cubic MgAgBi (space group F-43m) was studied in PET-OMAD-S (machine-learned potential), where its mean atomic volume equals 24.3 Å³ per atom.

Within WC, orthorhombic Fe3NiP2 (100) (space group Pmn2_1) (3.5 Å film) is found to have a density of electronic states g(E) within roughly 0.2 eV on either side of the Fermi level of 0.863 states/eV per atom, a spin polarization ratio near the Fermi energy of -56.87 % and a largest atomic spin magnetic moment of 2.302 μ_B.